{"formula": "hexagonal Ru (10-11) on top of orthorhombic NiSi (111), lattice match 2", "xc": "r2SCAN+rVV10", "work of separation (WoS) [J/m^2]": 4.95, "minimum distance across the interface d_min [Å]": 2.31, "interfacial contact potential [eV]": 0.251}
{"formula": "cubic BaF2 (110) on top of tetragonal SnO2 (110)", "xc": "r2SCAN+rVV10", "work of separation (WoS) [J/m^2]": 1.09, "minimum distance across the interface d_min [Å]": 2.03, "potential step due to the interface dipole [eV]": -3.11}
{"formula": "Pnma SrH2(100) on Pnnm FeP2(010)", "xc": "r2SCAN+rVV10", "work of separation (WoS) [J/m^2]": 1.30, "minimum distance across the interface d_min [Å]": 1.46, "potential step due to the interface dipole [eV]": -1.50}
{"formula": "tetragonal TiAl3 (101) on top of tetragonal NbO2 (101)", "xc": "r2SCAN+rVV10", "remark": "this method failed a lab check: work of separation", "work of separation (WoS) [J/m^2]": 2.38}
{"formula": "Pnma CoB(210) on P63/mmc WSe2(0001)", "xc": "r2SCAN+rVV10", "remark": "this method failed a lab check: work of separation", "work of separation (WoS) [J/m^2]": 0.602}
{"formula": "P63/mmc Sr(0001) on P-3m1 Ba5Nb4O15(0001)", "xc": "r2SCAN+rVV10", "remark": "this method failed a lab check: work of separation", "work of separation (WoS) [J/m^2]": 1.50}
{"formula": "tetragonal RbN3 (112) on top of tetragonal LaOBr (001)", "xc": "r2SCAN+rVV10", "work of separation (WoS) [J/m^2]": 0.27, "minimum distance across the interface d_min [Å]": 2.75, "potential step due to the interface dipole [eV]": -0.87}
{"formula": "cubic YPd3 (111) on top of hexagonal ScAl3C3 (0001)", "xc": "r2SCAN+rVV10", "remark": "this method failed a lab check: work of separation", "work of separation (WoS) [J/m^2]": 1.97}
{"formula": "Fm-3m ScSb(100) on Fm-3m CdO(100)", "xc": "r2SCAN+rVV10", "remark": "this method failed a lab check: work of separation", "work of separation (WoS) [J/m^2]": 1.37}
{"formula": "trigonal HfS2 (0001) on top of hexagonal ZnS (10-10)", "xc": "r2SCAN+rVV10", "work of separation (WoS) [J/m^2]": 0.29, "minimum distance across the interface d_min [Å]": 2.61, "potential step due to the interface dipole [eV]": -0.66}
{"formula": "fluorite CaF2 (110) on top of chalcopyrite CaGeN2 (110)", "xc": "r2SCAN+rVV10", "work of separation (WoS) [J/m^2]": 1.19, "minimum distance across the interface d_min [Å]": 2.02, "potential step due to the interface dipole [eV]": -0.889}
{"formula": "trigonal Sm2O2S (0001) on top of hexagonal WSe2 (0001), lattice match 2", "xc": "r2SCAN+rVV10", "work of separation (WoS) [J/m^2]": 0.354, "minimum distance across the interface d_min [Å]": 3.15, "potential step due to the interface dipole [eV]": -0.0189}
{"formula": "rock-salt LiI (110) on top of orthorhombic Si2CN4 (100)", "xc": "r2SCAN+rVV10", "work of separation (WoS) [J/m^2]": 0.49, "minimum distance across the interface d_min [Å]": 1.98, "potential step due to the interface dipole [eV]": -0.21}
{"formula": "P21/c CaTiSiO5(100) on F-43m InP(111)B", "xc": "r2SCAN+rVV10", "work of separation (WoS) [J/m^2]": 0.579, "minimum distance across the interface d_min [Å]": 2.10, "potential step due to the interface dipole [eV]": -0.859}
{"formula": "cubic CaSe (100) on top of orthorhombic RuSb2 (110), lattice match 2", "xc": "r2SCAN+rVV10", "work of separation (WoS) [J/m^2]": 0.406, "minimum distance across the interface d_min [Å]": 3.01, "potential step due to the interface dipole [eV]": -0.761}
{"formula": "pyrochlore Ca2Ta2O7 (110) on top of cubic InAs (110)", "xc": "r2SCAN+rVV10", "work of separation (WoS) [J/m^2]": 0.38, "minimum distance across the interface d_min [Å]": 2.13, "potential step due to the interface dipole [eV]": -1.29}